Within r²SCAN with HSE06 band edges, Co on Sc's site in YSc3O6 [P21/m] (site 2e at 0.17 0.25 0.59, in the growth that favours it most) is found to have a midgap formation energy of 0.64 eV.
Within r²SCAN with HSE06 band edges, Sn_{In} in chalcopyrite InGaP₂ [I4̄2d] (in the growth that favours it most) (remark: further charges may be stable) is found to have a midgap formation energy of 0.20 eV.
Hᵢ in PtI₃ (platinum triiodide) [C2/c] (in the growth that favours it most) was studied in r²SCAN+rVV10 with HSE06 band edges, where its midgap formation energy equals 0.84 eV.
Within r²SCAN+rVV10 with HSE06 band edges, Li on Cd's site in HgCdSeS [R3m] (in the growth that favours it most) is found to have a midgap formation energy of 0.31 eV.
Va_{Zn} in magnesium zinc sulfide (MgZn₂S₃) [Imm2] (in the growth that favours it most) was studied in r²SCAN with HSE06 band edges (remark: further charges may be stable), where its midgap formation energy equals 1.62 eV.
Within r²SCAN with HSE06 band edges, Va_{O} in calcium metagermanate perovskite [Pnma] (site 8d at 0.21 0.54 0.71, in the growth that favours it most) is found to have a midgap formation energy of 0.01 eV.
Be on B's site in h-BN [P63/mmc] (in the growth that favours it most) was studied in r²SCAN+rVV10 with HSE06 band edges (remark: further charges may be stable), where its midgap formation energy equals 1.49 eV.
Within r²SCAN with HSE06 band edges, Va_{O} in Ca₂Al₂O₅ (dicalcium aluminate) [Ima2] (site 8c at 0.01 0.75 0.24, in the growth that favours it most) (remark: further charges may be stable) is found to have a midgap formation energy of 0.19 eV.
Within r²SCAN with HSE06 band edges, La_{Ca} in Ca₃In₂Si₃O₁₂ [Ia3̄d] (in the growth that favours it most) (remark: further charges may be stable) is found to have a midgap formation energy of -0.25 eV.
S on Se's site in BaSe2 [C2/c] (in the growth that favours it most) was studied in r²SCAN+rVV10 with HSE06 band edges (remark: further charges may be stable), where its midgap formation energy equals 0.13 eV.
N_{O} in WO(P₂O₇) [C2/m] (site 4i at 0.37 0 0.19, in the growth that favours it most) was studied in r²SCAN+rVV10 with HSE06 band edges, where its midgap formation energy equals 2.63 eV.
Zr_{Tm} in perovskite LaTmO₃ (in the growth that favours it most) was studied in r²SCAN with HSE06 band edges, where its midgap formation energy equals -1.22 eV.
Li_{Hg} in magnesium mercury selenide (Mg₃HgSe₄) [P4̄3m] (in the growth that favours it most) was studied in r²SCAN+rVV10 with HSE06 band edges (remark: further charges may be stable), where its midgap formation energy equals 0.47 eV.
Within r²SCAN+rVV10 with HSE06 band edges, Va_{C} in C₁₀Cl₈ (octachloronaphthalene) [P2₁/c] (site 4e at 0.34 0.06 0.3, in equilibrium with the phases into which the crystal would decompose) is found to have a midgap formation energy of 1.44 eV.
O on Se's site in Ga2TeSe4 [I4/m] (in the growth that favours it most) was studied in r²SCAN+rVV10 with HSE06 band edges (remark: further charges may be stable), where its midgap formation energy equals 1.25 eV.
As_{Se} in Sc₂Se₃ (scandium(III) selenide) [C2/m] (site 8j at 0.25 0.34 0.76, in the growth that favours it most) was studied in r²SCAN with HSE06 band edges, where its midgap formation energy equals 1.05 eV.